DFT results

[r2SCAN meta-GGA] Hf4FeCu (space group P4/mmm): energy above hull = 70 meV/atom, cohesive energy = 5.74 eV/atom, states at Fermi level = 0.71 per eV per atom, unenhanced Sommerfeld coefficient = 10.08 mJ/(mol K²), density = 12.72 g/cm³, formation energy with spin-orbit coupling = -0.078 eV/atom
[r2SCAN meta-GGA] Ba2Pt3Sn5 (space group Ibam): energy above hull = 9 meV/atom, cohesive energy = 4.53 eV/atom, states at Fermi level = 0.37 per eV per atom, unenhanced Sommerfeld coefficient = 8.6 mJ/(mol K²), density = 9.48 g/cm³, formation energy with spin-orbit coupling = -0.772 eV/atom
[r2SCAN meta-GGA] La8FePd2 (space group C2/m): energy above hull = 137 meV/atom, cohesive energy = 4.22 eV/atom, states at Fermi level = 0.90 per eV per atom, unenhanced Sommerfeld coefficient = 23.3 mJ/(mol K²), density = 6.35 g/cm³
[r2SCAN meta-GGA] LaPdP (space group P6_3/mmc): energy above hull = 0.0 meV/atom, cohesive energy = 5.24 eV/atom, states at Fermi level = 0.17 per eV per atom, unenhanced Sommerfeld coefficient = 1.20 mJ/(mol K²), density = 7.24 g/cm³